compound & symmetry & system & method & remark & result & measured \\
\hline
AlB2N2P & P3m1 & +0.75% biaxial strain in the (0001) plane & r²SCAN & - & out-of-plane strain normal to (0001) -0.196 % & - \\
Ag & Fm-3m & - & PBE & - & D(E) averaged from about 0.4 eV below to about 0.4 eV above E_F 0.290 states/eV per atom & - \\
As1 H1 Pd1 & Imma & - & PBEsol with the coupling to phonons & - & γ 2.99 mJ/(mol K²) & - \\
Os1 W1 & Cmcm & - & PBE & - & V/N 15.5 Å3/atom & - \\
Mn1 O2 Sr1 & P2/m & double counting: following, kelvin: 600 & PBEsol+DMFT at 600 K & - & magnetic-ion character at the poorer band edge in DMFT, set to 0 if gapless or if a wide band determines the gap 0.0 %; average long-lived magnetic moment of the Mn atoms from DMFT 4.8 μB & - \\
Ge1 Ru1 Sc1 & P-62m & - & PBEsol with the coupling to phonons & - & γ 2.58 mJ/(mol K²) & - \\
Hf1 O4 Sn1 & Cmmm & - & PBEsol on HSE06 bands + spin-orbit coupling & - & spherically averaged electron mobility μ_n (300 K) 178.7 cm² V⁻¹ s⁻¹ & - \\
K2GeSiSe4 & I-42m & - & HSE06 & - & calculated minimum direct band gap 2.43 eV & - \\
Pt1 Si3 Sr1 & I4mm & - & r²SCAN & - & E_form -0.69 eV atom⁻¹ & - \\
Ca3 N4 Zn1 & P4/mmm & - & r²SCAN & - & density 3.27 g/cm³; cohesive energy 4.04 eV atom⁻¹; N(E_F) 0.31 per eV per atom & - \\
Ag1 Cs1 I4 Mg1 & I222 & - & r²SCAN & - & total magnetic moment per atom 0.00 Bohr magnetons per atom & - \\
Ca1 Co1 Ge2 & P21/m & - & r²SCAN & - & density 5.63 g/cm³; energy above the lowest-energy combination of other phases 39 meV/atom; cohesive energy 4.06 eV atom⁻¹; N(E_F) 0.46 per eV per atom & - \\
H6 Li2 Ni1 & Fm-3m & - & r²SCAN & - & calculated minimum direct band gap 3.51 eV & - \\
(10-11)-oriented carbon surface & R-3 & H-passivated thin film, t = 10.3 Å & HSE06@PBE & - & VBM depth below vacuum 4.59 eV & - \\
Br1 F1 Hg4 O2 & Pc & - & r2SCAN+D4 & - & density 9.48 g/cm³; energy above the lowest-energy combination of other phases 30 meV/atom & - \\
CsBi2ClF6 & P-3m1 & - & r2SCAN+rVV10 & - & density 6.57 g/cm³; energy above the lowest-energy combination of other phases 48 meV/atom; cohesive energy 3.81 eV atom⁻¹ & - \\
α-beryllium sulfate & - & -2.4% isotropic strain within the (001) plane & PBEsol & - & lattice parameter a 4.419 angstrom; c-axis length 7.024 angstrom; density 2.544 g/cm³; avg. NN distance r_NN 1.505 angstrom; minimum first-shell coordination distance d_min of O 1.481 angstrom; longest O bond length in the first coordination shell 1.621 angstrom & unstrained BeSO4 (tetragonal, I-4): a = 4.493, c = 6.894 Å, density = 2.443 g/cm³ \\
Ag1 Cl2 Rb1 & P4/mmm & - & PBEsol & - & V/N 27.1 Å3/atom & - \\
indium nitride & - & -1.6% isotropic strain within the (0001) plane & rSCAN & - & energy relative to the unstrained structure 7.174 meV/atom; mean in-plane stress σ_∥ (positive = tensile) -4.617 GPa & - \\
orthorhombic lithium thioindate & - & start: r²SCAN & GW (G0W0@r2SCAN) & - & calculated VBM–CBM gap 3.89 eV & band gap = 3.54 eV (single crystal) \\
lanthanum tungsten nitride & R3c & - & r2SCAN+rVV10 & - & V/N 12.8 Å3/atom & - \\
Ba5Ta4O15 & P-3m1 & ion: Mn4+ & r2SCAN+U, scaled to measurement & - & Mn⁴⁺ ²E emission energy (r2SCAN+U) 1.79 eV & - \\
Al2 B1 P3 & I-4m2 & - & PET-MAD-S 1.6 (machine-learned potential) & - & average κ_L at 300 K 59.93 W/(m K); lattice thermal conductivity perpendicular to the c axis at 300 K 65.77 W/(m K); average lattice thermal conductivity of the isotopically pure crystal at 300 K 60.54 W/(m K) & - \\
silicon carbide & P-6m2 & -1% isotropic strain within the (0001) plane & LDA & - & calculated VBM–CBM gap 1.57 eV & unstrained SiC (3C): band gap = 2.3 eV (indirect; same value listed for 0 K and room temperature) \\
InCu2Sb & P-6m2 & - & PBE & - & E_form -0.02 eV atom⁻¹ & - \\
(010)-oriented ordered WGe0.5Si1.5 surface & Amm2 & film 9.2 angstroms in thickness & rSCAN & doubtful: it includes the strain energy of another functional's geometry & E_surf 2.19 J m-2 & - \\
Ni6SnSe2 & I4mm & - & r²SCAN & the magnetic order is undecided & maximum local moment m_max 0.18 μB; magnetization 0.01 T; magnitude of the spin polarisation P at the Fermi energy 22 %; energy of the lowest non-ferromagnetic order relative to the ferromagnetic state 0.0 meV per magnetic atom & - \\
F12 Mg4 Na3 Rb1 & Pmc21 & - & r²SCAN & - & high-frequency dielectric constant ε_∞ 1.96; lowest optical phonon frequency 55 1/cm; highest zone-centre phonon wavenumber with the longitudinal-optical (LO) correction 620 1/cm; frequency of Na vibrating in phase with its periodic images 166 1/cm & - \\
cobalt sulfarsenide & Pca21 & - & PBE & - & density 6.34 g/cm³; energy above the lowest-energy combination of other phases -83 meV/atom; cohesive energy 4.14 eV atom⁻¹ & density = 6.3 g/cm³ (cobaltite, given as specific gravity) \\
Co4 In1 Se4 & Cmmm & double counting: fixed, kelvin: 600 & PBEsol+DMFT at 600 K with a fixed double counting, paramagnetic & - & DMFT spectral gap in the paramagnetic state 0.0 eV; DMFT mass enhancement 2.2; γ per formula unit (DMFT) 87.4 mJ/(mol K²); largest long-lived local moment along one axis in paramagnetic DMFT 1.0 μB; maximum root-mean-square z component of the instantaneous local moment in DMFT 1.71 μB & - \\
Ca2 Co1 Mn1 O5 & Ima2 & - & r2SCAN+U & - & total magnetic moment per atom 0.00 Bohr magnetons per atom & - \\
LiGeBO4 & P63 & - & r2SCAN+rVV10 & - & lowest Γ-point optical vibrational wavenumber 68 1/cm; highest zone-centre phonon wavenumber with the longitudinal-optical (LO) correction 1170 1/cm & - \\